Task: estimate the LAK result for hcp Cu.
Answer: cell volume V 24.44 Å³, number of atoms in the cell 2 and volume per atom 12.22 Å³

Q: What does revPBE+D3(BJ) give for CdSe (P63/mmc, hexagonal)?
A: The unit cell volume is 90.71 Å³ and the number of atoms in the cell is 4.

Q: What does DFT (r2SCAN) give for L12 Ag3In?
A: The volume of the unit cell is 73.36 Å³, the number of atoms in the cell is 4 and the volume per atom is 18.34 Å³.

Q: What does DFT (LDA) give for Sr2Ir (Fm-3m, cubic)?
A: The volume of the unit cell (Z = 4) is 347.6 Å³.